{"compound": "monoclinic Lu4Cu3AuO12", "space_group": "#6", "method": "DFT (r2SCAN)", "E_f [eV per atom]": -2.20}
{"compound": "orthorhombic Sb2SeSI2", "space_group": "#26", "method": "PET-OMat-S+D3(BJ) (machine-learned potential)", "E_f [eV per atom]": -0.51}
{"compound": "cubic UMo3C4", "space_group": "#223", "method": "DFT (PBE)", "E_f [eV per atom]": 0.42}
{"compound": "monoclinic Mg3Co2O6", "space_group": "#12", "method": "DFT (r2SCAN)", "E_f [eV per atom]": -2.11}
{"compound": "orthorhombic LiCuHfS3", "space_group": "#36", "method": "DFT (r2SCAN)", "E_f [eV per atom]": -1.36}
{"compound": "BiSbTe3", "space_group": "P2/m", "method": "SevenNet-l3i5+D3(BJ) (machine-learned potential)", "E_f [eV per atom]": -0.19}
{"compound": "orthorhombic Hf4Nb2O13", "space_group": "#46", "method": "hybrid DFT (HSE06)", "E_f [eV per atom]": -3.25}
{"compound": "Ru3B4", "space_group": "P63/mmc", "method": "DFT (r2SCAN)", "E_f [eV per atom]": -0.36}